At the SOGGA level, Zn3MgCdS2Te3 (space group Cm) shows an enthalpy of mixing ΔH_mix from the Cm end members CdZn4S2Te3 and CdMg4S2Te3 of -25.72 meV/atom.